Calculated properties

When Cr$_2$Y$_2$S$_5$ (Pca2$_1$) is calculated with r²SCAN+rVV10, the total magnetic moment per formula unit is 0.00 μB.

We ran DFT (r2SCAN) on TaCuO$_3$F (P$\bar{1}$) and found that its magnetic moment is 0.00 μB per formula unit.